Calculated properties

Within PET-OMat-S (machine-learned potential), VCuSe2 (space group P63mc) is found to have an average volume per atom of 17.7 A^3/atom.

ScNbSi (space group I4/mmm, #139) was studied in r²SCAN, where its average volume per atom equals 18.5 A^3/atom.

Within r2SCAN+U, LuFe2CrO6 (space group P1) is found to have an average volume per atom of 10.6 A^3/atom.

Within r²SCAN, NdRh3H6 (space group Cm) is found to have an average volume per atom of 8.8 A^3/atom.